At the r²SCAN, harmonic, at constant volume level, LaFe6Pt2InSb24 (space group R-3) (element: In) shows a harmonic vibrational heat capacity at 298 K calculated with r2SCAN of 806 J/(mol K).
According to r²SCAN, harmonic, at constant volume, orthorhombic ZnHf3O (space group Cmcm) has a harmonic vibrational heat capacity at 298 K calculated with r2SCAN of 114.5 J/(mol K).
At the r²SCAN, harmonic, at constant volume level, stannite Cu2CdSnS4 (space group I-42m) shows a harmonic vibrational heat capacity at 298 K calculated with r2SCAN of 183.2 J/(mol K).
At the r²SCAN, harmonic, at constant volume level, tetragonal strontium gallium tantalate (Sr2GaTaO6) (space group I4/m) shows a harmonic vibrational heat capacity at 298 K calculated with r2SCAN of 199 J/(mol K).
According to r²SCAN, harmonic, at constant volume, orthorhombic BeCoZr (space group Pnma) has a harmonic vibrational heat capacity at 298 K calculated with r2SCAN of 63.9 J/(mol K).
According to r²SCAN+rVV10, harmonic, at constant volume, chalcopyrite silver aluminum telluride (AgAlTe2) has a harmonic vibrational heat capacity at 298 K calculated with r2SCAN of 94.4 J/(mol K).
According to r²SCAN+rVV10, harmonic, at constant volume, GaAlSbAs (space group R3m) has a harmonic vibrational heat capacity at 298 K calculated with r2SCAN of 91.6 J/(mol K).
At the r²SCAN, harmonic, at constant volume level, Cu3Si (space group P63/mmc) shows a harmonic vibrational heat capacity at 298 K calculated with r2SCAN of 92.8 J/(mol K).
At the r²SCAN, harmonic, at constant volume level, orthorhombic Ti2HfN (space group Cmmm) shows a harmonic vibrational heat capacity at 298 K calculated with r2SCAN of 82.0 J/(mol K).
At the r²SCAN, harmonic, at constant volume level, tetragonal Ga2Ca3N4 (space group I41/acd) shows a harmonic vibrational heat capacity at 298 K calculated with r2SCAN of 179.1 J/(mol K).
At the r²SCAN, harmonic, at constant volume level, triclinic PdNi7Ge8 (space group P-1) shows a harmonic vibrational heat capacity at 298 K calculated with r2SCAN of 373 J/(mol K).
According to r²SCAN, harmonic, at constant volume, triclinic Ta4Mg5O15 (space group P1) has a harmonic vibrational heat capacity at 298 K calculated with r2SCAN of 442 J/(mol K).
According to r²SCAN, harmonic, at constant volume, tetragonal Y2BC2 (space group I4/mmm) has a harmonic vibrational heat capacity at 298 K calculated with r2SCAN of 92.5 J/(mol K).
At the r²SCAN, harmonic, at constant volume level, tetragonal MgNa2GeTe4 (space group I-42m) shows a harmonic vibrational heat capacity at 298 K calculated with r2SCAN of 192.8 J/(mol K).
According to r²SCAN, harmonic, at constant volume, YNb3O6 (space group P-62m) has a harmonic vibrational heat capacity at 298 K calculated with r2SCAN of 184 J/(mol K).
At the r²SCAN, harmonic, at constant volume level, trigonal Hf2MgN3 (space group P-3m1) (at: M) shows a harmonic vibrational heat capacity at 298 K calculated with r2SCAN of 115.8 J/(mol K).
According to r²SCAN+rVV10, harmonic, at constant volume, La6Sn3O2 (space group I4/mmm) has a harmonic vibrational heat capacity at 298 K calculated with r2SCAN of 262 J/(mol K).
At the r²SCAN, harmonic, at constant volume level, orthorhombic Cu2ThAs2 (space group Pnma) shows a harmonic vibrational heat capacity at 298 K calculated with r2SCAN of 119.0 J/(mol K).
At the r²SCAN, harmonic, at constant volume level, tetragonal TaScGe (space group P4/nmm) shows a harmonic vibrational heat capacity at 298 K calculated with r2SCAN of 70.2 J/(mol K).
At the r²SCAN, harmonic, at constant volume level, trigonal K8CsBr (space group P3m1) (remark: relaxed again to a volume 8% larger than its try's) shows a harmonic vibrational heat capacity at 298 K calculated with r2SCAN of 248 J/(mol K).
At the r²SCAN, harmonic, at constant volume level, orthorhombic BeZnO2 (space group Pna21) shows a harmonic vibrational heat capacity at 298 K calculated with r2SCAN of 65.6 J/(mol K).
According to r²SCAN, harmonic, at constant volume, monoclinic W11Sc9Ge4Si12 (space group Pm) (element: Ge) has a harmonic vibrational heat capacity at 298 K calculated with r2SCAN of 792 J/(mol K).
According to r²SCAN, harmonic, at constant volume, yttrium hafnate pyrochlore (Y2Hf2O7) has a harmonic vibrational heat capacity at 298 K calculated with r2SCAN of 218 J/(mol K).
At the r²SCAN, harmonic, at constant volume level, hexagonal Be3ZnTe4 (space group P63mc) shows a harmonic vibrational heat capacity at 298 K calculated with r2SCAN of 173.6 J/(mol K).